Simulation summary

Calculations on an orthorhombic CrO<sub>3</sub>Tl(100) slab (Pnma) (terminated by 2 O over TlO) with r²SCAN+U yield an occupied surface-state energy relative to the VBM of 0.17 eV and a direction-averaged surface stress (tensile positive) of 1.0 N/m. Calculations on an orthorhombic sodium acid fluoride(001) slab (Pnnm) (terminated by NaHF<sub>2</sub> over NaHF<sub>2</sub>) with r2SCAN meta-GGA yield an occupied surface-state energy relative to the VBM of 0.24 eV, a depth of empty surface states below the conduction band minimum of 0.20 eV and a direction-averaged surface stress (tensile positive) of -0.2 N/m.